{"compound": "La4CoPdN4", "space_group": "No. 65", "method": "PBEsol+DMFT", "maximum dynamically screened moment of a d shell in the paramagnetic state [Bohr magnetons]": 1.905, "largest instantaneous d-shell magnetic moment [Bohr magnetons]": 2.189}
{"compound": "BaPdSi3(100) surface", "space_group": "No. 107", "system": "thickness t = 6.6 Å", "method": "PBEsol+DMFT", "maximum dynamically screened moment of a d shell in the paramagnetic state [Bohr magnetons]": 0.000, "largest instantaneous d-shell magnetic moment [Bohr magnetons]": 0.691, "m*/m_band": 1.002}
{"compound": "Al5MoRh4", "space_group": "P4/mmm", "method": "PBEsol+DMFT", "maximum dynamically screened moment of a d shell in the paramagnetic state [Bohr magnetons]": 0.454, "largest instantaneous d-shell magnetic moment [Bohr magnetons]": 1.809, "m*/m_band": 1.250}
{"compound": "MnPd2In", "space_group": "Fm-3m", "system": "+2% biaxial strain in the (001) plane", "method": "PBEsol+DMFT", "maximum dynamically screened moment of a d shell in the paramagnetic state [Bohr magnetons]": 3.981, "largest instantaneous d-shell magnetic moment [Bohr magnetons]": 4.062}
{"compound": "BaCuTeO6", "space_group": "No. 149", "method": "PBEsol+DMFT", "maximum dynamically screened moment of a d shell in the paramagnetic state [Bohr magnetons]": 0.243, "largest instantaneous d-shell magnetic moment [Bohr magnetons]": 0.977, "m*/m_band": 1.256}
{"compound": "Cu4SSeTe2", "space_group": "No. 156", "method": "PBEsol+DMFT", "maximum dynamically screened moment of a d shell in the paramagnetic state [Bohr magnetons]": 0.027, "largest instantaneous d-shell magnetic moment [Bohr magnetons]": 0.473, "m*/m_band": 1.015}
{"compound": "V2FeNi9", "space_group": "No. 71", "method": "PBEsol+DMFT", "maximum dynamically screened moment of a d shell in the paramagnetic state [Bohr magnetons]": 2.378, "largest instantaneous d-shell magnetic moment [Bohr magnetons]": 2.648}
{"compound": "RbNiC2N2Br", "space_group": "No. 139", "system": "neutral Ni monovacancy (next to 4 N), supercell size: 28 atoms", "method": "PBEsol+DMFT", "maximum dynamically screened moment of a d shell in the paramagnetic state [Bohr magnetons]": 1.763, "largest instantaneous d-shell magnetic moment [Bohr magnetons]": 1.843}
{"compound": "Hf2ZrTa3Mn6", "space_group": "No. 65", "method": "PBEsol+DMFT", "maximum dynamically screened moment of a d shell in the paramagnetic state [Bohr magnetons]": 0.312, "largest instantaneous d-shell magnetic moment [Bohr magnetons]": 1.859, "m*/m_band": 1.359}
{"compound": "dichromium carbide", "space_group": "No. 140", "method": "PBEsol+DMFT", "maximum dynamically screened moment of a d shell in the paramagnetic state [Bohr magnetons]": 0.180, "largest instantaneous d-shell magnetic moment [Bohr magnetons]": 1.882, "m*/m_band": 1.240}